orthorhombic Co2TaY2 [No. 71]
functional: PBEsol+DMFT
Sommerfeld coefficient: 13.140 mJ/(mol K²)

Fe2BC [Amm2]
functional: PBEsol+DMFT
Sommerfeld coefficient: 45.80 mJ/(mol K²)